Calculated properties

r2SCAN+rVV10 run on Ba2HgBiAs [Cmc2_1] finished: DOS(E_F) (with SOC) = 0.018 per eV per atom
r2SCAN run on Sr2Rh3IrSn4 [P-4m2] finished: DOS(E_F) (with SOC) = 0.49 per eV per atom
r2SCAN run on TaIr4Al5 [P4/mmm] finished: DOS(E_F) (with SOC) = 0.17 per eV per atom, cohesive energy per atom with spin-orbit coupling (SOC) = 5.97 eV/atom
r2SCAN run on SrLaAuIn [F-43m] finished: DOS(E_F) (with SOC) = 0.79 per eV per atom
r2SCAN run on V12PdPt3 [Pmmm] finished: DOS(E_F) (with SOC) = 1.05 per eV per atom
r2SCAN run on MnPd9Sb2 [P4/mmm] finished: DOS(E_F) (with SOC) = 0.23 per eV per atom
r2SCAN run on SnNb5Se8 [C2/m] finished: DOS(E_F) (with SOC) = 0.37 per eV per atom
r2SCAN run on Hf2CrB2 [P4/mbm] finished: DOS(E_F) (with SOC) = 0.40 per eV per atom, cohesive energy per atom with spin-orbit coupling (SOC) = 6.18 eV/atom
r2SCAN run on YAu6In [C2/m] finished: DOS(E_F) (with SOC) = 0.32 per eV per atom
r2SCAN run on Eu3Rh4Pb13 [Pm-3n] finished: DOS(E_F) (with SOC) = 0.67 per eV per atom
r2SCAN run on Ti4Nb2Bi [C2] finished: DOS(E_F) (with SOC) = 0.97 per eV per atom
r2SCAN run on Hf2Ga [I4/mcm] finished: DOS(E_F) (with SOC) = 0.85 per eV per atom
r2SCAN run on Tl2CoCr2Se6 [C2/m] finished: DOS(E_F) (with SOC) = 0.31 per eV per atom
r2SCAN run on YPt2O4 [I4_1/a] finished: DOS(E_F) (with SOC) = 0.22 per eV per atom, cohesive energy per atom with spin-orbit coupling (SOC) = 5.51 eV/atom
r2SCAN+rVV10 run on AgCr2Te4 [Fd-3m] finished: DOS(E_F) (with SOC) = 0.29 per eV per atom
r2SCAN run on YPu5P6 [C2/m] finished: DOS(E_F) (with SOC) = 1.11 per eV per atom
r2SCAN run on HfPdAl [P-62m] finished: DOS(E_F) (with SOC) = 0.26 per eV per atom
r2SCAN run on YIrAl4 [Pmma] finished: DOS(E_F) (with SOC) = 0.25 per eV per atom, cohesive energy per atom with spin-orbit coupling (SOC) = 4.87 eV/atom
r2SCAN run on Mg2Nb2Ir3 [R-3m] finished: DOS(E_F) (with SOC) = 0.33 per eV per atom, cohesive energy per atom with spin-orbit coupling (SOC) = 5.53 eV/atom
r2SCAN run on Y3AuGa3 [C2/m] finished: DOS(E_F) (with SOC) = 0.39 per eV per atom
r2SCAN run on Sr2Rh4PdSn3 [P-4m2] finished: DOS(E_F) (with SOC) = 0.40 per eV per atom
r2SCAN run on Sc5Ni2Bi [I4/mcm] finished: DOS(E_F) (with SOC) = 1.04 per eV per atom
r2SCAN run on Ag7Au4Sb [C2/m] finished: DOS(E_F) (with SOC) = 0.26 per eV per atom
r2SCAN run on MgPt2B [P6_222] finished: DOS(E_F) (with SOC) = 0.40 per eV per atom, cohesive energy per atom with spin-orbit coupling (SOC) = 5.09 eV/atom
r2SCAN run on Ba6Sr2RhPt [Fm-3m] finished: DOS(E_F) (with SOC) = 0.93 per eV per atom
r2SCAN run on Sc12IrIn3 [P4/mmm] finished: DOS(E_F) (with SOC) = 0.79 per eV per atom
r2SCAN run on CaLaPt5Ge2 [P4/mmm] finished: DOS(E_F) (with SOC) = 0.37 per eV per atom
r2SCAN run on Mg4PdPt2Ag [R-3m] finished: DOS(E_F) (with SOC) = 0.32 per eV per atom
r2SCAN run on Rh3SbTe [Pmc2_1] finished: DOS(E_F) (with SOC) = 0.51 per eV per atom
r2SCAN run on Y2NiPtSi4 [Amm2] finished: DOS(E_F) (with SOC) = 0.34 per eV per atom, cohesive energy per atom with spin-orbit coupling (SOC) = 5.51 eV/atom
r2SCAN run on Y2MnPt3Ge4 [P-4m2] finished: DOS(E_F) (with SOC) = 0.30 per eV per atom
r2SCAN run on Hf2MoB6 [P6/mmm] finished: DOS(E_F) (with SOC) = 0.28 per eV per atom